Computed values

With r2SCAN+U, we obtain for monoclinic MoVO5 (C2/m) (remark: the magnetic order is undecided) a total magnetic moment of 1.00 μB per formula unit.
With TPSS, we obtain for cubic VBiF6 (Fm-3m) (remark: another spin order may be lower) a total magnetic moment of 2.0 μB per formula unit.
With DFT-r2SCAN, we obtain for trigonal RhBaAsO6 (P-31c) (remark: another spin order may be lower) a total magnetic moment of 2.00 μB per formula unit.
Calculations on WC-type ZrSe with DFT-r2SCAN yield a total magnetic moment of 0.00 μB per formula unit.
Calculations on orthorhombic V2TiCaO7 (Pnma) with r2SCAN+U yield a total magnetic moment of 0.00 μB per formula unit.
Calculations on monoclinic SnGeO4 (P2/c) with DFT-r2SCAN yield a total magnetic moment of 0.00 μB per formula unit.
With DFT-r2SCAN, we obtain for monoclinic Ni5Pt (C2/m) a total magnetic moment of 4.21 μB per formula unit.
Calculations on VRuCuZn (F-43m) with HSEsol (remark: another spin order may be lower) yield a total magnetic moment of 1.84 μB per formula unit.
With rSCAN, we obtain for tetragonal ZnFeHf2 (P4/mmm) a total magnetic moment of 0.47 μB per formula unit.
Calculations on orthorhombic Cs2GeBrCl3 (Imm2) with r2SCAN+rVV10 yield a total magnetic moment of 0.00 μB per formula unit.
Calculations on CoNiAl4O8 (F-43m) with revTPSS (remark: not the ground state) yield a total magnetic moment of 5.00 μB per formula unit.
With DFT-r2SCAN, we obtain for PaH2 (R-3m) a total magnetic moment of 1.14 μB per formula unit.